DFT results

| crystal | space group | method | result |
|---|---|---|---|
| Ta3CaS6 | No. 193 | r²SCAN | abs(CQ) for S 3.36 MHz; S NQR frequency ν_NQR (highest line) 1.73 MHz |
| Y3Mg2Ir3Zn | Amm2 | r²SCAN | abs(CQ) for Zn 7.20 MHz; Zn NQR frequency ν_NQR (highest line) 2.01 MHz |